Task: estimate the r²SCAN result for hafnium zinc germanide (HfZnGe$_{2}$) (P4/nmm).
Answer: states at Fermi level with spin-orbit coupling 0.15 per eV per atom